Simulation summary

Within MACE-MPA-0 (machine-learned potential), CrPt5 (P4/mmm) is found to have a cell volume (6 atoms) of 90.80 Å³.

hexagonal BaCuGe (P-6m2) was studied in LDA, where its unit cell volume equals 72.34 Å³ and its number of formula units Z equals 1.